Calculated properties

We ran MACE-MPA-0 (machine-learned potential) on CoNiAl2 (space group P4/mmm) and found that its cell volume V (4 atoms) is 47.21 Å³ and its volume per atom is 11.80 Å³.

We ran r²SCAN on VTaO4 (space group Cmc2_1) and found that its cell volume V (24 atoms) is 279.3 Å³ and its volume per atom is 11.64 Å³.

When Y3Ru2Ni (space group P4/mmm) is calculated with PET-OMat-S (machine-learned potential), the cell volume V (Z = 1) is 117.5 Å³.

We ran r²SCAN on Cd2Si2AsP3 (space group C2) and found that its cell volume V is 350.1 Å³ and its number of formula units Z is 2.

When LaFeGe3 (space group I4mm) is calculated with r²SCAN, the cell volume V (Z = 2) is 192.3 Å³.

When Ba3CdZnSc2As2O5 (space group I-4m2) is calculated with r²SCAN, the cell volume V (Z = 2) is 513.0 Å³.

When ErPt2 Laves phase is calculated with r²SCAN, the cell volume V (Z = 8) is 438.7 Å³.

We ran r²SCAN on Sr3Cu2Zn9 (space group Immm) and found that its cell volume V is 564.2 Å³ and its number of formula units Z is 2.

When HfNbMo (space group Amm2) is calculated with r²SCAN, the cell volume V is 451.0 Å³ and the number of atoms in the cell is 24.

We ran GGA-PBEsol on CrMoB2 (space group Amm2) and found that its cell volume V (Z = 2) is 73.65 Å³ and its volume per atom is 9.206 Å³.

We ran PET-MAD-S 1.6+D3(BJ) (machine-learned potential) on Bi2Sb2Se3Te3 (space group Pm) and found that its cell volume V (10 atoms) is 307.1 Å³.

We ran r2SCAN+rVV10 on C6H8N4O4 (space group Cc) and found that its cell volume V (Z = 4) is 763.8 Å³.

We ran r²SCAN on V4Ir5Zn (space group P4/mmm) and found that its cell volume V (Z = 1) is 137.5 Å³.

When La2NiZn (space group Amm2) is calculated with r²SCAN, the cell volume V is 204.6 Å³, the number of formula units Z is 2 and the volume per atom is 25.57 Å³.

When As2Se2S (space group Cc) is calculated with HSE06+D3, the cell volume V (20 atoms) is 476.6 Å³.

When tetragonal SrC2 (space group I4/mmm) is calculated with GGA-PBEsol, the cell volume V (6 atoms) is 110.5 Å³.

We ran MACE-MPA-0 (machine-learned potential) on Ti2Ge2TeO (space group P4mm) and found that its cell volume V is 99.55 Å³, its number of formula units Z is 1 and its volume per atom is 16.59 Å³.

We ran r2SCAN+rVV10 on Ta4ReSe10 (space group Cm) and found that its cell volume V (30 atoms) is 650.7 Å³.

When La2MgAu4Zn3 (space group P-4m2) is calculated with r²SCAN, the cell volume V is 212.2 Å³ and the number of atoms in the cell is 10.

When Hf3PTe3 (space group P2_1/m) is calculated with GGA-PBEsol, the cell volume V (14 atoms) is 331.8 Å³.

When Ta3Mn2Ag (space group P4/mmm) is calculated with HSE, the cell volume V is 92.33 Å³ and the number of atoms in the cell is 6.

We ran r2SCAN+U on Cr3O8 (space group P-1) and found that its cell volume V is 150.7 Å³ and its number of atoms in the cell is 11.

When HgCdS2 (space group P-4m2) is calculated with r2SCAN+rVV10, the cell volume V is 101.2 Å³ and the number of atoms in the cell is 4.

When Ca2STe (space group P4/mmm) is calculated with r²SCAN, the cell volume V is 112.7 Å³ and the number of formula units Z is 1.

When Y4P2S3 (space group P-6m2) is calculated with PET-OMat-S (machine-learned potential), the cell volume V is 224.5 Å³ and the number of atoms in the cell is 9.

When Au7Ag2In2 (space group C2/m) is calculated with GGA-PBEsol, the cell volume V is 411.5 Å³ and the number of atoms in the cell is 22.

When Au5Sn (space group C2/m) is calculated with HSE, the cell volume V is 220.8 Å³, the number of formula units Z is 2 and the volume per atom is 18.40 Å³.

We ran r2SCAN+SOC on Ti2MoAlN2 (space group Imm2) and found that its cell volume V is 144.1 Å³ and its number of formula units Z is 2.

We ran r2SCAN+rVV10 on Pd3S4 (space group R-3m) and found that its cell volume V (hexagonal axes, Z = 3) is 363.9 Å³.

We ran OFR2 on LiAlO2 (space group I-42d) and found that its cell volume V is 160.8 Å³ and its number of formula units Z is 4.

When Au2CdSiSe3Te (space group Cm) is calculated with GGA-PBEsol, the cell volume V (16 atoms) is 412.0 Å³.

When MnFe3Ni4 (space group I4/mmm) is calculated with PET-OMat-S (machine-learned potential), the cell volume V is 180.5 Å³ and the number of formula units Z is 2.